orthorhombic Zn3Mg8Ca3 (No. 71) by r²SCAN → ΔHf -0.05 eV atom⁻¹
monoclinic Ag4Pt7 (No. 12) by r²SCAN → ΔHf -0.04 eV atom⁻¹
tetragonal RhMo2Ti2 (No. 139) by vdW-DF (remark: doubtful: it includes the strain energy of another functional's geometry) → ΔHf -0.46 eV atom⁻¹
tetragonal MoCaSe4 (No. 88) by r²SCAN → ΔHf -0.83 eV atom⁻¹